With r2SCAN, we obtain for zinc-blende CdSe (space group F-43m) (-1.5% uniaxial strain along [110]) a lowest zone-center optical phonon frequency (negative if imaginary) of 163.2 cm^-1.
With PBEsol, we obtain for RbKZnSn (space group P21/m) (biaxial ε∥ = +3.6%, (001) plane) a lowest zone-center optical phonon frequency (negative if imaginary) of 40.65 cm^-1.
With r2SCAN, we obtain for CdGa4P4Se (space group R3m) (uniaxial strain ε = -0.5% along [0001]) a lowest zone-center optical phonon frequency (negative if imaginary) of 36.90 cm^-1, a ⟨ε∞⟩ of 9.004 and a long-wavelength refractive index n∞ averaged over polarisation directions of 3.001.
Calculations on TiAgCu4 (space group F-43m) with EAM (force field) yield a lowest zone-center optical phonon frequency (negative if imaginary) of 56.98 cm^-1.